Compound	Space group	Method	Remark	Result
KAgPCl6	No. 5	PET-MAD-S 1.6 (machine-learned potential)	-	unit cell volume 500.8 Å³; number of atoms in the cell 18
PdAuNiIn	Pmmm	TPSS	-	unit cell volume (4 atoms) 62.34 Å³
AlTaO4	No. 36	DFT-PBE	-	unit cell volume (24 atoms) 290.7 Å³; volume per atom 12.11 Å³
InSi	No. 164	DFT-r2SCAN	-	unit cell volume (4 atoms) 92.16 Å³
Ba2ZnWO6	Fm-3m	optB88-vdW	-	unit cell volume 544.0 Å³; number of atoms in the cell 40; volume per atom 13.60 Å³
AsH	Cm	PBEsol+D3	doubtful: it relaxed to a cell whose proportions differ from the given one's by over 8%	unit cell volume (8 atoms) 117.3 Å³
LaRuAsF	P4/nmm	DFT-r2SCAN	-	unit cell volume 143.4 Å³; number of atoms in the cell 8
Pt2ThO4	No. 88	DFT-r2SCAN	-	unit cell volume (Z = 4) 364.6 Å³
Ba2SiO4	No. 70	DFT-PBEsol	-	unit cell volume 959.6 Å³; number of formula units Z 8
NiPdSe4	P2/m	r2SCAN+rVV10	-	unit cell volume 113.8 Å³; number of formula units Z 1
CdBrF	Pmmn	r2SCAN+D4	-	unit cell volume 138.5 Å³; number of formula units Z 2
Pt5AuP	No. 123	DFT (LDA)	-	unit cell volume 105.7 Å³; number of atoms in the cell 7
SnO(SO4)	No. 91	DFT-HSE06	-	unit cell volume (28 atoms) 358.7 Å³; volume per atom 12.81 Å³
SrCaTi2O6	P4/mmm	DFT-r2SCAN	-	unit cell volume 117.3 Å³; number of formula units Z 1
SnMoS4	No. 59	PBE+D3(BJ)	-	unit cell volume 239.5 Å³; number of formula units Z 2
AcRhPuO6	P312	DFT-r2SCAN	-	unit cell volume 135.9 Å³; number of formula units Z 1
RbLi6OsO6	No. 166	DFT-r2SCAN	-	unit cell volume (hexagonal axes) 418.3 Å³; number of formula units Z 3
SrCaF4	No. 166	vdW-DF3-opt2	-	unit cell volume (hexagonal axes) 266.2 Å³; number of formula units Z 3
(SeOCl2)2(Cl2)	No. 2	r2SCAN+D4	-	unit cell volume (10 atoms) 256.5 Å³
ZrGe2SiO8	No. 143	rigid-ion Morse (force field)	-	unit cell volume 251.9 Å³; number of atoms in the cell 12
SnGe	No. 12	revTPSS	-	unit cell volume 180.0 Å³; number of formula units Z 4
Rh2Cu3	No. 166	r2SCAN+SOC	-	unit cell volume (hexagonal axes) 188.5 Å³; number of atoms in the cell 15
CsPbF3	Amm2	r2SCAN+rVV10	-	unit cell volume (10 atoms) 217.5 Å³
purple gold (AuAl2)	-	DFT-HSE06	-	unit cell volume 218.0 Å³; number of atoms in the cell 12